First-principles data

Compound & Method & Interface energy [J/m²] \\
\hline
Pd3B/AlGaN2(0001) Schottky contact & r2SCAN meta-GGA & 1.48 \\
ytterbium/gallium antimonide (110) Schottky contact & r2SCAN meta-GGA & -3.17 \\
iridium/cadmium sulfide (000-1) Schottky contact & r2SCAN meta-GGA & 1.49 \\
ScNi/indium phosphide (001) Schottky contact & r2SCAN meta-GGA & -1.09 \\
iridium/boron arsenide (001) Schottky contact & r2SCAN meta-GGA & 1.33 \\
Ir2Si/silicon(110) Schottky contact, with segregated Mg & r2SCAN meta-GGA & -0.42 \\
RuO2 on AlGaN2(000-1) & r2SCAN meta-GGA & -2.11 \\
Rh2Sb/SiGe(001) Schottky contact & r2SCAN meta-GGA & -0.59 \\
ScPd3/4H-SiC(000-1) Schottky contact & r2SCAN meta-GGA & 1.42 \\
platinum monobismuthide/zinc telluride (001) Schottky contact & r2SCAN meta-GGA & 0.60 \\
lithium/gallium arsenide (110) Schottky contact & r2SCAN meta-GGA & -3.42 \\
yttrium arsenide/cadmium sulfide (000-1) Schottky contact & r2SCAN meta-GGA & -1.30 \\
titanium digermanide/aluminum phosphide (001) Schottky contact & r2SCAN meta-GGA & 1.13 \\
Pd3P/c-BN(110) Schottky contact & r2SCAN meta-GGA & 3.64 \\
NbB on Si(110) & r2SCAN meta-GGA & 1.32 \\
tantalum disilicide/indium phosphide (001) Schottky contact & r2SCAN meta-GGA & 1.41 \\
dizirconium silicide/aluminum nitride (10-10) Schottky contact & r2SCAN meta-GGA & 2.09 \\
scandium dodecaboride/H-terminated diamond(001) Schottky contact & r2SCAN meta-GGA & 2.51 \\
C49-TiSi2 on Si(111), with segregated Cl & r2SCAN meta-GGA & 1.13 \\
scandium monosilicide/silicon(110) Schottky contact, with segregated Se & r2SCAN meta-GGA & 0.63 \\
Ru on BP(110) & r2SCAN meta-GGA & 1.77 \\
cobalt disilicide/cadmium telluride (110) Schottky contact & r2SCAN meta-GGA & 1.36 \\
lanthanum/silicon(111) Schottky contact & r2SCAN meta-GGA & -2.55 \\
pentaniobium trisilicide/InAlAs2(001) Schottky contact & r2SCAN meta-GGA & 0.93 \\
Zr2Rh on InGaAs2(110) & r2SCAN meta-GGA & -0.39 \\
ZrCr2/gallium arsenide (110) Schottky contact & r2SCAN meta-GGA & -0.02 \\
TiAl2 on β-Ga2O3(-201) & r2SCAN meta-GGA & -2.44 \\
VNi3 on GaN(0001) & r2SCAN meta-GGA & 1.58 \\
palladium/silicon(001) Schottky contact & r2SCAN meta-GGA & -3.88 \\